Computed values

crystal  symmetry  functional  result
Mo7S8  P-1, #2  r2SCAN  conventional cell volume (Z = 2) 538.8 Å³; volume per atom 17.96 Å³
NaRbBi2S4  C2, #5  PBEsol  conventional cell volume 447.3 Å³; number of formula units Z 2
Y6C3SeS2  C2/m, #12  PBEsol  conventional cell volume 449.9 Å³; number of formula units Z 2; volume per atom 18.74 Å³
MoPdAu  I4mm  r2SCAN  conventional cell volume (Z = 2) 94.56 Å³
Mg2Zn3S5  R3m, #160  r2SCAN  conventional cell volume (hexagonal axes) 623.3 Å³; number of formula units Z 3
Sc2Ni3Zn  P6_3/mmc, #194  PBEsol  conventional cell volume 165.6 Å³; number of formula units Z 2; volume per atom 13.80 Å³
Tl3RhF7  P1, #1  r²SCAN+rVV10  conventional cell volume 188.4 Å³; number of atoms in the cell 11; volume per atom 17.13 Å³
YLi4Ag  F-43m, #216  r²SCAN+D3(BJ)  conventional cell volume 433.1 Å³; number of atoms in the cell 24